First-principles data

Sn(SCN)₂ (P1̄) by r²SCAN+rVV10 → energy above hull (E_hull) 360 meV atom⁻¹, cohesive energy 4.82 eV/atom, density 2.86 g/cc, formation energy E_f calculated with spin–orbit coupling (SOC) 0.128 eV/atom
ZnAs₂O₄ (P4₂/mbc) by DFT-r2SCAN → energy above hull (E_hull) 20 meV atom⁻¹, cohesive energy 4.04 eV/atom, density 4.64 g/cc; vs measured: ZnAs2O4 (leiteite, P21/c): density 4.62 g/cm³ (single crystal)
K₆Ti₂OS₆ (P2₁/c) by r²SCAN+rVV10 → energy above hull (E_hull) 0.0 meV atom⁻¹, cohesive energy 4.20 eV/atom, density 2.12 g/cc
LiAcSbH (P3m1) by DFT-r2SCAN → energy above hull (E_hull) 0.0 meV atom⁻¹, cohesive energy 3.57 eV/atom, density 6.97 g/cc, formation energy E_f calculated with spin–orbit coupling (SOC) -1.069 eV/atom